Simulation summary

LaAlO (P4/nmm) was studied in LDA, where its mean density of states in a window of roughly ±0.2 eV centred on E_F equals 0.571 states/eV per atom.